[DFT (r2SCAN)] tetragonal Be4SiC3 (space group I-4m2, #119): cell volume = 122.1 Å³, number of formula units Z = 2
[r2SCAN+D4] tetragonal spinel LiZnNbO4 (space group P4322): cell volume (Z = 4) = 305.8 Å³, volume per atom = 10.92 Å³
[DFT (r2SCAN)] tetragonal IrRh2Co5 (space group I4/mmm, #139): cell volume = 199.0 Å³, number of formula units Z = 2, volume per atom = 12.44 Å³
[optB88-vdW] monoclinic ZrNbGe2Si2 (space group C2, #5): cell volume (12 atoms) = 203.5 Å³
[MACE-MPA-0 (machine-learned potential)] tetragonal Ti2Mn2Al3Ga (space group I4mm, #107): cell volume = 237.3 Å³, number of formula units Z = 2
[DFT (r2SCAN)] tetragonal K2SBrCl5 (space group I4mm, #107): cell volume = 476.7 Å³, number of formula units Z = 2, volume per atom = 26.48 Å³
[DFT (r2SCAN)] cubic CaPd2Tl (space group Fm-3m, #225): cell volume (Z = 4) = 312.5 Å³
[DFT (PBEsol)] monoclinic RbInTe (space group P2_1/m, #11): cell volume = 230.6 Å³, number of formula units Z = 2
[MACE-MPA-0 (machine-learned potential)] LiAgTaNbO6 (space group C2): cell volume = 275.0 Å³, number of formula units Z = 2
[HSEsol] Na20Ag4Ge7TeSe28 (space group P1): cell volume (60 atoms) = 1526 Å³, volume per atom = 25.43 Å³
[PET-OMat-S (machine-learned potential)] rhombohedral In5Ga2PSb6 (space group R3m, #160): cell volume (hexagonal axes) = 1393 Å³, number of atoms in the cell = 42
[r2SCAN+rVV10] BaBi2 (space group P21/m): cell volume (6 atoms) = 224.3 Å³
[r2SCAN+U] monoclinic Fe3Al5O12 (space group C2/m, #12): cell volume = 790.4 Å³, number of formula units Z = 4
[DFT (LDA)] Cd2GaTaP4 (space group Pmm2): cell volume (8 atoms) = 179.7 Å³
[r2SCAN+rVV10] orthorhombic MgGe2Se5 (space group C222_1, #20): cell volume = 4011 Å³, number of formula units Z = 20
[DFT (PBE)] LaF3 (space group Pm-3m): cell volume (4 atoms) = 103.3 Å³
[vdW-DF3-opt2] tetragonal Y3RuAu2 (space group P4/mmm, #123): cell volume (6 atoms) = 129.1 Å³, volume per atom = 21.52 Å³
[r2SCAN+rVV10] Na3HBrCl (space group P21/m): cell volume = 289.2 Å³, number of atoms in the cell = 12
[DFT (r2SCAN)] hexagonal KSnAs (space group P6_3mc, #186): cell volume (6 atoms) = 189.8 Å³
[r2SCAN+rVV10] Na2SbAsTe4 (space group P2/m): cell volume (Z = 1) = 237.6 Å³, volume per atom = 29.70 Å³
[DFT (r2SCAN)] monoclinic IrP2 (space group C2/c, #15): cell volume (48 atoms) = 734.4 Å³, volume per atom = 15.30 Å³
[DFT (PBEsol)] tetragonal LiPGeO4 (space group I-4, #82): cell volume = 188.7 Å³, number of atoms in the cell = 14, volume per atom = 13.48 Å³
[hybrid DFT (HSE06)] BaBe2CdB2O6F2 (space group P-3): cell volume (Z = 1) = 152.1 Å³, volume per atom = 10.86 Å³
[r2SCAN+U] triclinic Na6MnF12 (space group P-1, #2): cell volume = 248.7 Å³, number of formula units Z = 1
[r2SCAN+rVV10] NaIn5Te6 (space group P-3m1): cell volume (12 atoms) = 355.2 Å³
[PBE+U] cubic Ni6CuO8 (space group Fm-3m, #225): cell volume (Z = 4) = 588.0 Å³
[PET-OMat-S (machine-learned potential)] cubic Cs2ThBr6 (space group Fm-3m, #225): cell volume = 1555 Å³, number of atoms in the cell = 36
[PET-MAD-S 1.6 (machine-learned potential)] monoclinic TaTiNbMo3 (space group Cm, #8): cell volume = 199.4 Å³, number of atoms in the cell = 12
[DFT (r2SCAN)] cubic Ca4Rh3H12 (space group Im-3m, #229): cell volume (38 atoms) = 382.7 Å³
[r2SCAN+rVV10] Cs4Cu3(SeO3)4 (space group P-1): cell volume (Z = 1) = 471.0 Å³
[MACE-MPA-0+D3(BJ) (machine-learned potential)] tetragonal Si2CO2 (space group I-4m2, #119) (remark: doubtful: it relaxed to a cell whose proportions differ from the given one's by over 8%): cell volume = 118.2 Å³, number of formula units Z = 2, volume per atom = 11.82 Å³
[B3LYP] tetragonal Cu8Zn16InAl7S32 (space group I-42m, #121): cell volume = 2596 Å³, number of formula units Z = 2